Calculated properties

At the r2SCAN level, PbMg2S2Se (Cmc21) shows a wavenumber of the lowest-lying optical phonon at the Brillouin zone centre (negative if imaginary) of 46.92 cm^-1.
According to r2SCAN, ordered Si₀.₅Ge₀.₃Sn₀.₂ (No. 160) (at 2 GPa) has a wavenumber of the lowest-lying optical phonon at the Brillouin zone centre (negative if imaginary) of 41.47 cm^-1.
According to optPBE-vdW, ZrPd₃ (No. 221) (on the lattice of TiPd3) has a wavenumber of the lowest-lying optical phonon at the Brillouin zone centre (negative if imaginary) of 156.9 cm^-1.
According to HSE06, SrLaAg₂Ga₂ (No. 164) (remark: doubtful: it relaxed to a cell whose proportions differ from the given one's by over 8%) has a wavenumber of the lowest-lying optical phonon at the Brillouin zone centre (negative if imaginary) of 72.64 cm^-1.